Computed values

Within r2SCAN, K2SnF6·H2O (Fddd, #70) is found to have a field gradient Vzz (H) of 4.33 ×10²¹ V/m², a field gradient's asymmetry (H) of 0.13, a quadrupole coupling size (H) of 0.299 MHz and a highest NQR line (H) of 0.234 MHz.
MgAu2Zn (P63/mmc, #194) was studied in r2SCAN, where its field gradient Vzz (Mg) equals -0.70 ×10²¹ V/m², its field gradient's asymmetry (Mg) equals 0.00, its quadrupole coupling size (Mg) equals 3.36 MHz, its highest NQR line (Mg) equals 1.01 MHz, its field gradient Vzz (Zn) equals 7.55 ×10²¹ V/m² and its field gradient's asymmetry (Zn) equals 0.00.
Within r2SCAN, YMgRh4In2 (P4/mmm, #123) is found to have a field gradient Vzz (Rh) of -1.78 ×10²¹ V/m² and a field gradient's asymmetry (Rh) of 0.21.
Sc3RhIn3Ge2 (P-62m, #189) was studied in r2SCAN, where its field gradient Vzz (In) equals -13.7 ×10²¹ V/m², its field gradient's asymmetry (In) equals 0.42, its quadrupole coupling size (In) equals 256 MHz, its highest NQR line (In) equals 42.1 MHz, its field gradient Vzz (Ge) equals -7.14 ×10²¹ V/m² and its field gradient's asymmetry (Ge) equals 0.00.
Within r2SCAN, TaRu2Au (P4/mmm, #123) is found to have a field gradient Vzz (Ta) of -4.36 ×10²¹ V/m², a field gradient's asymmetry (Ta) of 0.00, a quadrupole coupling size (Ta) of 334 MHz, a highest NQR line (Ta) of 71.6 MHz and a field gradient Vzz (Ru) of 4.05 ×10²¹ V/m².
Within r2SCAN, CaRh3Si2 (Imma, #74) is found to have a field gradient Vzz (Ca) of 2.27 ×10²¹ V/m², a field gradient's asymmetry (Ca) of 0.32, a quadrupole coupling size (Ca) of 2.24 MHz, a highest NQR line (Ca) of 0.474 MHz, a field gradient Vzz (Si) of -3.59 ×10²¹ V/m² and a field gradient's asymmetry (Si) of 0.62.
SrNi2Ir (R3m, #160) was studied in r2SCAN, where its field gradient Vzz (Sr) equals -10.6 ×10²¹ V/m², its field gradient's asymmetry (Sr) equals 0.00, its quadrupole coupling size (Sr) equals 78.1 MHz and its highest NQR line (Sr) equals 13.0 MHz.
Within r2SCAN, Mn(BH4)2 (I41/acd, #142) is found to have a field gradient Vzz (Mn) of -0.173 ×10²¹ V/m², a field gradient's asymmetry (Mn) of 0.00, a quadrupole coupling size (Mn) of 1.38 MHz, a highest NQR line (Mn) of 0.414 MHz, a field gradient Vzz (B) of 0.41 ×10²¹ V/m² and a field gradient's asymmetry (B) of 0.06.
Within r2SCAN+rVV10, C10H11NTe (P-1, #2) is found to have a field gradient Vzz (N) of -10.6 ×10²¹ V/m², a field gradient's asymmetry (N) of 0.03, a quadrupole coupling size (N) of 5.25 MHz, a highest NQR line (N) of 3.97 MHz, a field gradient Vzz (Te) of -98.2 ×10²¹ V/m² and a field gradient's asymmetry (Te) of 0.58.
BaNi2Al3 (Cmcm) was studied in r2SCAN, where its field gradient Vzz (Ba) equals -14.5 ×10²¹ V/m², its field gradient's asymmetry (Ba) equals 0.54, its quadrupole coupling size (Ba) equals 82.7 MHz, its highest NQR line (Ba) equals 43.3 MHz, its field gradient Vzz (Ni) equals -2.05 ×10²¹ V/m² and its field gradient's asymmetry (Ni) equals 0.67.
Within r2SCAN+rVV10, C12H10Cl2N2Zn (P-1, #2) is found to have a field gradient Vzz (Zn) of 4.43 ×10²¹ V/m², a field gradient's asymmetry (Zn) of 0.70, a quadrupole coupling size (Zn) of 13.1 MHz and a highest NQR line (Zn) of 3.63 MHz.
Li2RuTeO6 (Pnn2, #34) was studied in r2SCAN, where its field gradient Vzz (Ru) equals 17.9 ×10²¹ V/m², its field gradient's asymmetry (Ru) equals 0.33, its quadrupole coupling size (Ru) equals 199 MHz, its highest NQR line (Ru) equals 58.5 MHz, its field gradient Vzz (Te) equals 5.18 ×10²¹ V/m² and its field gradient's asymmetry (Te) equals 0.89.
Cs2CaYbBi2 (P-4m2, #115) was studied in r2SCAN+rVV10, where its field gradient Vzz (Cs) equals 0.22 ×10²¹ V/m², its field gradient's asymmetry (Cs) equals 0.26, its quadrupole coupling size (Cs) equals 0.019 MHz, its highest NQR line (Cs) equals 0.004 MHz, its field gradient Vzz (Ca) equals 1.61 ×10²¹ V/m² and its field gradient's asymmetry (Ca) equals 0.00.
PtH2I6 (C2/c, #15) was studied in r2SCAN+rVV10, where its field gradient Vzz (H) equals 1.30 ×10²¹ V/m², its field gradient's asymmetry (H) equals 0.01, its quadrupole coupling size (H) equals 0.090 MHz and its highest NQR line (H) equals 0.068 MHz.
Within r2SCAN+rVV10, CsAcVS4 (P21/m, #11) is found to have a field gradient Vzz (Cs) of 4.36 ×10²¹ V/m², a field gradient's asymmetry (Cs) of 0.15, a quadrupole coupling size (Cs) of 0.362 MHz, a highest NQR line (Cs) of 0.077 MHz, a field gradient Vzz (Ac) of 19.5 ×10²¹ V/m² and a field gradient's asymmetry (Ac) of 0.52.
Mg2RhIn2 (Ibam, #72) was studied in r2SCAN, where its field gradient Vzz (In) equals -12.9 ×10²¹ V/m², its field gradient's asymmetry (In) equals 0.15, its quadrupole coupling size (In) equals 241 MHz and its highest NQR line (In) equals 40.1 MHz.
Within r2SCAN, BiReO4 (Cmcm) is found to have a field gradient Vzz (Bi) of -38.1 ×10²¹ V/m², a field gradient's asymmetry (Bi) of 0.16, a quadrupole coupling size (Bi) of 389 MHz, a highest NQR line (Bi) of 64.6 MHz, a field gradient Vzz (Re) of 5.23 ×10²¹ V/m² and a field gradient's asymmetry (Re) of 0.09.
Within r2SCAN, SrSn5 (Immm) is found to have a field gradient Vzz (Sr) of -2.11 ×10²¹ V/m², a field gradient's asymmetry (Sr) of 0.67, a quadrupole coupling size (Sr) of 15.5 MHz and a highest NQR line (Sr) of 2.49 MHz.
CsCu3TiSe4 (P21/m, #11) was studied in r2SCAN+rVV10, where its field gradient Vzz (Cs) equals 1.57 ×10²¹ V/m², its field gradient's asymmetry (Cs) equals 0.86, its quadrupole coupling size (Cs) equals 0.130 MHz, its highest NQR line (Cs) equals 0.026 MHz, its field gradient Vzz (Ti) equals -0.85 ×10²¹ V/m² and its field gradient's asymmetry (Ti) equals 0.00.
Within r2SCAN, LaRh2In4 (Pnma) is found to have a field gradient Vzz (La) of 8.22 ×10²¹ V/m², a field gradient's asymmetry (La) of 0.92, a quadrupole coupling size (La) of 40.9 MHz and a highest NQR line (La) of 7.97 MHz.
Within r2SCAN, Y2Co3Ge5 (Ibam, #72) is found to have a field gradient Vzz (Y) of -0.49 ×10²¹ V/m² and a field gradient's asymmetry (Y) of 0.53.
Within r2SCAN, Ti3CoAl3Si2 (P-62m, #189) is found to have a field gradient Vzz (Si) of -1.25 ×10²¹ V/m² and a field gradient's asymmetry (Si) of 0.00.
Ag3AsO4 (P-43n, #218) was studied in r2SCAN, where its field gradient Vzz (Ag) equals 14.4 ×10²¹ V/m², its field gradient's asymmetry (Ag) equals 0.00, its field gradient Vzz (As) equals 0.00 ×10²¹ V/m², its field gradient Vzz (O) equals 11.5 ×10²¹ V/m², its field gradient's asymmetry (O) equals 0.00 and its quadrupole coupling size (O) equals 7.13 MHz.
Within r2SCAN, Zr5Ga2Al (I4/mcm, #140) is found to have a field gradient Vzz (Ga) of -4.17 ×10²¹ V/m², a field gradient's asymmetry (Ga) of 0.68, a quadrupole coupling size (Ga) of 17.2 MHz, a highest NQR line (Ga) of 9.25 MHz, a field gradient Vzz (Al) of 0.29 ×10²¹ V/m² and a field gradient's asymmetry (Al) of 0.00.